First-principles data

Calculations on monoclinic Ag1 Te2 Zn1 (Cm) with PET-OMAD-S (machine-learned potential) yield a unit cell volume (8 atoms) of 231.5 Å³ and a volume per atom of 28.94 Å³.

Calculations on tetragonal Au1 Ca1 In3 (I4mm) with MACE-MPA-0 (machine-learned potential) yield a volume of the conventional unit cell (Z = 2) of 263.3 Å³.

Calculations on cubic Cd1 Cu2 Zr1 (Fm-3m) with DFT (PBE) yield a cell volume of 263.2 Å³ and a number of atoms in the cell of 16.

With SevenNet-0 (machine-learned potential), we obtain for orthorhombic Re1 Rh2 (Cmcm) a volume of the conventional unit cell of 172.8 Å³ and a number of formula units Z of 4.

With DFT (r2SCAN), we obtain for Sc5Ge2S3 (C2/m) a unit cell volume (Z = 2) of 381.6 Å³ and a volume per atom of 19.08 Å³.

Calculations on monoclinic B2 Ca1 O4 (C2/c) with DFT (r2SCAN) yield a unit cell volume of 307.2 Å³ and a number of atoms in the cell of 28.

Calculations on cubic Sc (Fm-3m) with MACE-MPA-0 (machine-learned potential) yield a unit cell volume of 98.88 Å³ and a number of atoms in the cell of 4.

With DFT (r2SCAN), we obtain for monoclinic Ge3 Hf1 Si1 W1 (C2) a unit cell volume of 192.3 Å³, a number of atoms in the cell of 12 and a volume per atom of 16.03 Å³.

With DFT-LDA, we obtain for tetragonal Mg1 Si1 Sr1 (P4/nmm) a volume of the unit cell (6 atoms) of 145.7 Å³.

With DFT (PBE), we obtain for cubic Ag2 Sn1 (Fm-3m) a unit-cell volume (Z = 4) of 280.4 Å³ and a volume per atom of 23.36 Å³.

With DFT (PBEsol), we obtain for NiAs-type BaO (P63/mmc) a unit-cell volume of 79.44 Å³, a number of atoms in the cell of 4 and a volume per atom of 19.86 Å³.

With DFT (PBEsol), we obtain for orthorhombic Nb3 Ni4 Ru5 (Pmmm) a unit cell volume of 158.9 Å³ and a number of atoms in the cell of 12.

Calculations on face-centered cubic Pt with DFT (r2SCAN) yield a conventional cell volume (4 atoms) of 61.64 Å³.

Calculations on orthorhombic Cs2 Li1 Nb1 O4 (Cmc2₁) with DFT (r2SCAN) yield a cell volume V of 653.1 Å³ and a number of formula units Z of 4.

Calculations on orthorhombic Au3 Ba1 In3 (Pmmn) with DFT (PBEsol) yield a unit cell volume (Z = 2) of 329.4 Å³.

With r2SCAN+rVV10, we obtain for cubic Cs2 F6 Pd1 (Fm-3m) a unit cell volume (36 atoms) of 697.7 Å³.